Boltzmann equation in the hybrid HSE06 predicts that Ca₂VO₃ (P-3m1) (remark: without scattering by spins) has a ratio of the best direction's lattice thermal conductivity to the worst's at 300 K by the Boltzmann equation in HSE06 of 1.11, a lattice thermal conductivity in its worst direction at 300 K by the Boltzmann equation in HSE06 of 21.83 W/(m K) and a mean lattice thermal conductivity in HSE06 at 300 K of 23.46 W/(m K).